Calculated properties

formula & space group & functional & total (electronic + ionic) dielectric constant & measured \\
\hline
Sr3Y(BO3)3 & R-3 & DFT-r2SCAN & 11 & - \\
matlockite-type BaFBr & No. 129 & DFT-PBEsol & 9 & - \\
PbRbPS$_{4}$ & No. 19 & r2SCAN and r2SCAN+rVV10 & 17 & - \\
SnZnMgO$_{4}$ & No. 74 & DFT-r2SCAN & 9 & - \\
SrSiTeO6 & P312 & DFT-r2SCAN & 9 & - \\
Cr$_{4}$Mn$_{3}$LaO$_{12}$ & No. 204 & r2SCAN+U and HSE06 & 15 & - \\
rhombohedral BaTiO3 & R3m & r2SCANh & 37 & static permittivity 500 (trigonal perovskite, 173 to 203 K, approximate, below 100 MHz) \\
UY$_{6}$O$_{12}$ & No. 148 & DFT-r2SCAN & 15 & - \\
manganese iron cyclotetraphosphate & No. 15 & r2SCAN+U and HSE06 & 6 & - \\
Dy3CuSiSe7 & P63 & DFT-r2SCAN & 16 & - \\
CuPt-ordered GaInP$_{2}$ & - & DFT-r2SCAN & 12 & - \\
NbOI3 & C2 & r2SCAN and r2SCAN+rVV10 & 10 & - \\